DFT results

Task: estimate the a dielectric-dependent hybrid+SOC result for the interface of PbHfxSn1−xO3 (x = 0.5) with SrxPb1−xHfO3 (x = 0.5), coherently strained to (001)-oriented BaTiO3.
Answer: hole barrier from the first layer into the second -0.060 eV, calculated first layer's gap 3.176 eV and calculated second layer's gap 3.886 eV

Task: estimate the a dielectric-dependent hybrid+SOC result for the interface of La0.5Bi0.5Ga0.5Y0.5O3 with PbZrO3, coherently strained to (001)-oriented PbHfO3.
Answer: hole barrier from the first layer into the second -0.347 eV, calculated first layer's gap 3.92 eV and calculated second layer's gap 3.62 eV

Q: What does HSE06+SOC give for ZnS0.5Te0.5/In0.625Al0.375P on GaAs0.71P0.29(110)?
A: The hole barrier from the first layer into the second is 0.114 eV, the calculated first layer's gap is 2.21 eV and the calculated second layer's gap is 1.87 eV.